r²SCAN+U gives Li2WTcO6 [No. 146] a magnetic moment of 0.00 μB per formula unit.
DFT (r2SCAN) gives Ba24VMo7O48 [No. 1] (remark: the magnetic order is undecided) a magnetic moment of 1.00 μB per formula unit.